DFT results

## hexagonal Co12Na2P7 [P-6, no. 174]
r2SCAN results
unit cell volume: 239.8 Å³
number of formula units Z: 1

## In2AlGaSb4 [I-42m]
PBEsol results
unit cell volume: 506.4 Å³
number of atoms in the cell: 16

## orthorhombic Au3Ag5 [Cmmm, no. 65]
r2SCAN results
unit cell volume: 277.8 Å³
number of atoms in the cell: 16

## V2Ag3Au5 [Amm2]
BEEF-vdW results
unit cell volume (Z = 2): 357.9 Å³

## tetragonal Al4Ni3Pt [P4/mmm, no. 123]
LDA results
unit cell volume: 95.99 Å³
number of formula units Z: 1

## tetragonal Ga4AuAgCa6 [I4/mmm, no. 139]
PET-OMat-S (machine-learned potential) results
unit cell volume: 595.9 Å³
number of atoms in the cell: 24

## hexagonal SrO [P6_3/mmc, no. 194]
PBEsol results
unit cell volume (4 atoms): 66.10 Å³

## monoclinic GaAlOs4La4 [C2, no. 5]
PBEsol results
unit cell volume (20 atoms): 435.9 Å³
volume per atom: 21.80 Å³

## cubic Be2OsH6 [Fm-3m, no. 225]
r2SCAN results
unit cell volume: 225.7 Å³
number of atoms in the cell: 36

## monoclinic Sc2Cl3Br3 [Pm, no. 6]
PBEsol results
unit cell volume: 238.1 Å³
number of formula units Z: 1

## triclinic MoSnO5 [P-1, no. 2]
r2SCAN+rVV10 results
unit cell volume: 163.8 Å³
number of formula units Z: 2

## Ca2NiSbO6 [P-1]
r2SCAN+U results
unit cell volume (20 atoms): 227.8 Å³